Computed values

[r2SCAN+rVV10] BiTeBr on phosphorene (remark: unreliable, as it has next to no gap): E_b = 12.84 meV/Å², d_interlayer = 3.431 Å
[r²SCAN] MnNi2Ir6 (space group P-1): Fermi-level density of states g(E_F) in the presence of SOC = 0.89 per eV per atom, cohesive energy with SOC = 5.72 eV per atom
[r²SCAN] tetragonal platinum silicide (space group P4/nmm, no. 129): Re(ε) at 633 nm = 8.9, imaginary part of the dielectric function at 633 nm = 18
[PBEsol] tetragonal Pt4InP (space group P4/mmm, no. 123), Pt_In^{×} defect, 24-atom cell, chemical potentials of the pure elements: defect formation energy = 1.93 eV
[r2SCAN+U] monoclinic Cs4PuF7 (space group C2/m, no. 12): energy above the convex hull = 74 meV/atom, density = 4.69 g/cm3
[r²SCAN] tetragonal YRh4B4 (space group P42/nmc, no. 137), (101) surface plane, outermost layer B, subsurface half a layer of Y and Rh: surface energy σ = 2.14 J/m2
[PBEsol] tetragonal NaBTiO4 (space group I-4, no. 82), (100) surface plane, 7.4 Å thick film: surface energy σ = 1.80 J/m2
[r²SCAN] orthorhombic LaCoGe2 (space group Cmcm, no. 63): E_f = -0.66 eV per atom